Simulation summary

## In2Zn3S6 (P3m1, #156)
SCAN results
conventional cell volume: 235.4 Å³
number of formula units Z: 1

## GaAl3Li4C4 (P-43m, #215)
PET-OMAD-S (machine-learned potential) results
conventional cell volume: 118.2 Å³
number of atoms in the cell: 12

## AlScO3 (R32, #155)
PET-OMAD-S (machine-learned potential) results
conventional cell volume (hexagonal axes, Z = 6): 301.3 Å³

## TlKBr2 (P4/mmm, #123)
r2SCAN results
conventional cell volume: 146.9 Å³
number of atoms in the cell: 4
volume per atom: 36.73 Å³

## CuNi3 (I4/mmm, #139)
PBE results
conventional cell volume (8 atoms): 88.99 Å³

## ZrSnTe4 (Cmc21)
r2SCAN+rVV10 results
conventional cell volume: 767.8 Å³
number of formula units Z: 4

## BiCa4Br5 (C2/m, #12)
r2SCAN+rVV10 results
conventional cell volume (Z = 2): 660.4 Å³

## TcAu2I6 (R-3, #148)
r2SCAN+rVV10 results
conventional cell volume (hexagonal axes, Z = 3): 885.9 Å³

## GaNiMnV (P-43m, #215)
PBE results
conventional cell volume (16 atoms): 193.1 Å³

## VLaI5O16 (P21/c, #14)
B3LYP results
conventional cell volume (92 atoms): 1519 Å³
volume per atom: 16.51 Å³

## InIr2Ti (Fm-3m, #225)
r2SCAN results
conventional cell volume (16 atoms): 254.4 Å³

## YSc3Se2 (C2/m)
r2SCAN results
conventional cell volume: 545.5 Å³
number of atoms in the cell: 24
volume per atom: 22.73 Å³

## InSbSe3 (R3m, #160)
PBE+D3(BJ) results
conventional cell volume (hexagonal axes): 383.4 Å³
number of formula units Z: 3
volume per atom: 25.56 Å³

## Sc3LuO6 (R3, #146)
PBEsol results
conventional cell volume (hexagonal axes, Z = 3): 358.3 Å³
volume per atom: 11.94 Å³

## Al4RhIr (C2/m, #12)
PBEsol results
conventional cell volume (Z = 2): 167.1 Å³

## Ge5SiN8 (F-43m, #216)
PET-MAD-S 1.6 (machine-learned potential) results
conventional cell volume: 536.4 Å³
number of formula units Z: 4
volume per atom: 9.579 Å³

## GaIn6Sb (P-6m2, #187)
PET-OMAD-S (machine-learned potential) results
conventional cell volume (8 atoms): 201.2 Å³

## Mg5Se2Te3 (Cm, #8)
MACE-MPA-0+D3(BJ) (machine-learned potential) results
conventional cell volume: 598.7 Å³
number of formula units Z: 2

## Ti2Hf2GeSi (P4mm, #99)
r2SCAN results
conventional cell volume: 104.3 Å³
number of atoms in the cell: 6

## TiCoLaSrO6 (R-3, #148)
r2SCAN+U results
conventional cell volume (hexagonal axes): 682.2 Å³
number of formula units Z: 6

## Bi4Al3In (Cm, #8)
PET-OMAD-S (machine-learned potential) results
conventional cell volume: 534.1 Å³
number of formula units Z: 2

## ZnAl2Te4 (I-4)
r2SCAN results
conventional cell volume (Z = 2): 434.8 Å³

## Sr4BaO5 (C2/m, #12)
MACE-MPA-0 (machine-learned potential) results
conventional cell volume: 368.0 Å³
number of atoms in the cell: 20

## Al2Te3 (Cc, #9)
AM05 results
conventional cell volume: 643.8 Å³
number of atoms in the cell: 20